Computed values

F-43m ZnTe(110) covered by I-42d CuInS2(101) by r2SCAN+rVV10 -> interfacial work of separation 0.592 J m⁻², minimum distance across the interface d_min 2.35 Å, interface dipole potential 0.418 eV
CuPd(110) on top of W-terminated tungsten carbide-type WC(0001) by r2SCAN+rVV10 -> interfacial work of separation 4.51 J m⁻², W_ad (capped at 2γ_metal) 3.90 J m⁻², contact angle θ 0 degrees, interfacial spacing d 2.21 Å
P-4m2 AlGaAs2(100) [zincblende (110)] covered by P6222 TaGe2(10-10) by r2SCAN+rVV10 (remark: this method failed a lab check: work of separation) -> interfacial work of separation 1.48 J m⁻²
P2/c LuTaO4(010) covered by P-1 Ca2V2O7(101) by r2SCAN+rVV10 -> interfacial work of separation 0.75 J m⁻², minimum distance across the interface d_min 2.25 Å, interface dipole potential -1.45 eV